At the r2SCAN meta-GGA level, InIr₅Mg₂B₂ (No. 127) shows an atomic volume of 13.7 Å³ per atom.
According to AM05, Sr2Mg2Au2SiGe3 (C2) (remark: doubtful: it includes the strain energy of another functional's geometry) has a mixing enthalpy with respect to I-4m2 SrMgAuSi₂ and I-4m2 SrMgAuGe₂ of -1.119 meV/atom.
According to RS-DDH, calcite-type GaBO₃ has a calculated direct band gap of 7.171 eV and a median optical transition energy E_med of 14.82 eV.
At the r2SCAN meta-GGA level, SnAu₂Ag₄ (No. 12) shows an atomic volume of 18.7 Å³ per atom.
According to r²SCAN+rVV10, SF₂ (No. 136) has a magnetic moment per atom of 0.00 μB per atom.
At the DFT (PBEsol) level, MoTiGe₂Si₂ (No. 5) shows a lowest optical phonon frequency at Γ (imaginary shown as negative) of 130.4 cm⁻¹, an EPC constant λ of 0.457 and a mean free path of electrons at room temperature of 5.009 nm.
At the HISS level, Sn₂IrLa (No. 63) shows a calculated band gap Eg of 0.00 eV.
At the r²SCAN+rVV10 level, C12H10F13IN2S (P-1) shows an atomic volume of 11.1 Å³ per atom.